First-principles data

compound  space group  case  theory  remark  result
Hf3Fe5P4  Pm  -  DFT (r2SCAN)  -  maximum sphere-projected spin moment 2.83 μB
Na2HfSnS4  P2/m  -  DFT (r2SCAN)  -  electronic band gap at the r2SCAN level without SOC 0.07 eV
CaMnC  P4/nmm  -  r2SCAN+rVV10  -  Ca 3d partial density of states at the Fermi level per eV per Ca atom 0.18; Mn 3d partial density of states at the Fermi level per eV per Mn atom 0.41; C 2p partial density of states at the Fermi level per eV per C atom 0.090
Pu2BrCl5  Pm  -  r2SCAN+U  -  magnetic moment at the Br site -0.03 μB
PbTm2S4  Pnma  -  DFT (r2SCAN)  -  specific isochoric heat capacity cv at T = 298 K 0.243 J/(g K)
AlP (110) on ZnSe (110)  -  -  r2SCAN+rVV10 with dielectric-dependent hybrid r2SCAN band edges  this method missed its lab check  conduction band step from ZnSe to AlP -0.26 eV
Hf6ZnSn2  -  (10-10) film, about 13 Å thick (on the ordered crystal's own axes)  vdW-DF3-opt2  -  E_vac − EF 4.3 eV
ScPdAg  I4mm  substitutional Pt on the Pd site, site fraction 1/9  hybrid DFT (HSE06)  -  energy of substitution -0.5 eV
Mg2In2S5  R3m  -  r2SCAN+rVV10 shifted to the HSE06 gap  -  n(E ⊥ c) at 589 nm 2.57; index of refraction for c-polarized light (589 nm) 2.69
KLi2Bi3Se6  C2/m  -  r2SCAN+rVV10  -  magnitude of e²qQ/h at the Li site 0.053 MHz; highest Li NQR frequency 0.028 MHz
Sc5HfIr6  Immm  -  DFT (r2SCAN)  -  cell volume per atom 17 Å³/atom
Ca2GeO4  Ama2  -  DFT (PBEsol)  -  static εr 16
Ca2NI  P6_3/mmc  -  DFT (r2SCAN)  -  dNN(Ca–N) 2.50 angstrom; dNN(Ca–I) 3.28 angstrom
RbLi2OsCl8  P-1  -  r2SCAN+rVV10  -  conduction-band effective mass at 3° from the c axis 33 m_e
Na2AgAuTe2  P-6m2  -  DFT (PBEsol)  -  cell volume per atom 26 Å³/atom
alpha-quartz germanium dioxide  P3_121  H-vacancy pair (H(i)–V(Ge))  DFT (r2SCAN)  v_Ge–H_i(-3) may not be converged; v_Ge–H_i can rearrange into a lower defect; v_Ge(-4) may not be converged; v_Ge can rearrange into a lower defect  association energy for (V(Ge)–H(i)) (q = -3) formed from V(Ge) (q = -4) + H(i) (q = +1) (positive means attraction) 3.99 eV
Na2LiBO3  C2  -  r2SCAN with spin–orbit coupling  -  Eg (r2SCAN+SOC) 4.38 eV
ZnIn2SnP4  I-42m  -  r2SCAN+rVV10  -  lowest Γ-point optical vibrational wavenumber 75 cm⁻¹; highest optical phonon frequency for q → 0 including the nonanalytic term 359 cm⁻¹
Ba2Ga7Sn  P-4m2  -  DFT (r2SCAN)  -  ρ(300 K) 18 uOhm cm
MgRuNbO6  P4_2nm  -  DFT (r2SCAN)  -  Néel temperature 130 K; magnetic transition temperature (MFA) 175 K; Curie–Weiss temperature -160 K; bandwidth of the spin-wave dispersion 34 meV; maximum magnon velocity 14 km s⁻¹
TiAg  Fd-3m  -  hybrid DFT (HSE06)  -  calculated energy gap 0.0 eV
Y3Mg3Pd2Ag  P-62m  -  DFT (r2SCAN)  -  N(EF) 0.80 per eV per atom
Hf3AuC  Cmcm  -  DFT (r2SCAN)  -  elastic modulus c11 306 GPa; elastic modulus c12 116 GPa; elastic modulus c13 99.4 GPa; elastic modulus c22 236 GPa; elastic modulus c23 116 GPa; elastic modulus c33 325 GPa
K2NaIrBr6  R-3  -  r2SCAN+rVV10  -  dNN(Ir–Br) 2.50 angstrom; dNN(Na–Br) 2.88 angstrom; dNN(K–Br) 3.25 angstrom